Crystal & Symmetry & Functional & Remark & Net moment [μB/atom] \\
\hline
CuMn$_{12}$Lu$_{10}$C$_{18}$ & Cm, monoclinic & r2SCAN & the magnetic order is undecided & 0.06 \\